With r2SCAN, we obtain for hexagonal Zr3Cu2In3 in P-62m an intensity reflection coefficient at 450 nm of 48 %, an intensity reflection coefficient at 550 nm of 55 %, an intensity reflection coefficient at 633 nm of 53 % and an intensity reflection coefficient at 650 nm of 54 %.
Calculations on monoclinic Th4P3N2 in C2/m with r2SCAN yield an intensity reflection coefficient at 450 nm of 34 %, an intensity reflection coefficient at 550 nm of 34 %, an intensity reflection coefficient at 633 nm of 33 % and an intensity reflection coefficient at 650 nm of 33 %.
Calculations on tetragonal Sr2RhAuC in P4/mmm with r2SCAN yield an intensity reflection coefficient at 450 nm of 38 %, an intensity reflection coefficient at 550 nm of 51 %, an intensity reflection coefficient at 633 nm of 51 % and an intensity reflection coefficient at 650 nm of 51 %.
Calculations on tetragonal TiCrGe in I4/mmm with r2SCAN yield an intensity reflection coefficient at 450 nm of 45 %, an intensity reflection coefficient at 550 nm of 50 %, an intensity reflection coefficient at 633 nm of 57 % and an intensity reflection coefficient at 650 nm of 57 %.
With r2SCAN, we obtain for cubic Au4InSn12 in Im-3 an intensity reflection coefficient at 450 nm of 74 %, an intensity reflection coefficient at 550 nm of 71 %, an intensity reflection coefficient at 633 nm of 70 % and an intensity reflection coefficient at 650 nm of 70 %.
Calculations on tetragonal SrMnAs2 in P4/nmm with r2SCAN yield an intensity reflection coefficient at 450 nm of 33 %, an intensity reflection coefficient at 550 nm of 33 %, an intensity reflection coefficient at 633 nm of 33 % and an intensity reflection coefficient at 650 nm of 34 %.
With r2SCAN, we obtain for hexagonal YZr2Zn6 in P6/mmm an intensity reflection coefficient at 450 nm of 39 %, an intensity reflection coefficient at 550 nm of 46 %, an intensity reflection coefficient at 633 nm of 52 % and an intensity reflection coefficient at 650 nm of 53 %.
Calculations on HfNiGa4 in Cmcm with r2SCAN yield an intensity reflection coefficient at 450 nm of 59 %, an intensity reflection coefficient at 550 nm of 61 %, an intensity reflection coefficient at 633 nm of 59 % and an intensity reflection coefficient at 650 nm of 59 %.
With r2SCAN, we obtain for tetragonal Ni2RhSb in P4/mmm an intensity reflection coefficient at 450 nm of 58 %, an intensity reflection coefficient at 550 nm of 65 %, an intensity reflection coefficient at 633 nm of 66 % and an intensity reflection coefficient at 650 nm of 66 %.
With r2SCAN, we obtain for tetragonal tricopper silicide (Cu3Si) in I4/mmm an intensity reflection coefficient at 450 nm of 50 %, an intensity reflection coefficient at 550 nm of 69 %, an intensity reflection coefficient at 633 nm of 70 % and an intensity reflection coefficient at 650 nm of 70 %.
With r2SCAN, we obtain for tetragonal Y2Ir4ZnSn3 in P-4m2 an intensity reflection coefficient at 450 nm of 48 %, an intensity reflection coefficient at 550 nm of 51 %, an intensity reflection coefficient at 633 nm of 51 % and an intensity reflection coefficient at 650 nm of 51 %.
Calculations on YbFe4P12 in Im-3 with r2SCAN yield an intensity reflection coefficient at 450 nm of 47 %, an intensity reflection coefficient at 550 nm of 46 %, an intensity reflection coefficient at 633 nm of 43 % and an intensity reflection coefficient at 650 nm of 43 %.
Calculations on Sc2Ni2Ga3 in C2/m with r2SCAN yield an intensity reflection coefficient at 450 nm of 46 %, an intensity reflection coefficient at 550 nm of 50 %, an intensity reflection coefficient at 633 nm of 48 % and an intensity reflection coefficient at 650 nm of 50 %.
Calculations on ScZrAg in Cmcm with r2SCAN yield an intensity reflection coefficient at 450 nm of 57 %, an intensity reflection coefficient at 550 nm of 56 %, an intensity reflection coefficient at 633 nm of 56 % and an intensity reflection coefficient at 650 nm of 57 %.
Calculations on cubic GdHg in Pm-3m with r2SCAN yield an intensity reflection coefficient at 450 nm of 46 %, an intensity reflection coefficient at 550 nm of 53 %, an intensity reflection coefficient at 633 nm of 57 % and an intensity reflection coefficient at 650 nm of 59 %.
Calculations on monoclinic Ca2Pt2ZnSn3 in Cm with r2SCAN yield an intensity reflection coefficient at 450 nm of 52 %, an intensity reflection coefficient at 550 nm of 49 %, an intensity reflection coefficient at 633 nm of 52 % and an intensity reflection coefficient at 650 nm of 52 %.